r2SCAN, harmonic gives Sc2NiCu (Pm-3m) an ω_upper/ω_lower of the lowest phonon gap (r2SCAN, 1 if none) of 1, a zero-point energy (r2SCAN) of 28.2 meV per atom and a phonon entropy at 298 K calculated with r2SCAN of 143.2 J/(mol K). r2SCAN, harmonic predicts that langasite-type Ba3Ga3NbSi2O14 has an ω_upper/ω_lower of the lowest phonon gap (r2SCAN, 1 if none) of 1.09, a zero-point energy (r2SCAN) of 71.6 meV per atom and a phonon entropy at 298 K calculated with r2SCAN of 476 J/(mol K).